r2SCAN+rVV10 gives LiInSe<sub>2</sub> (R-3m) a conventional cell volume (hexagonal axes) of 255.6 Å³ and a number of formula units Z of 3. r2SCAN+rVV10 gives CsAlGe₃O₈ (P1̄) a volume of the conventional unit cell (78 atoms) of 1066 Å³.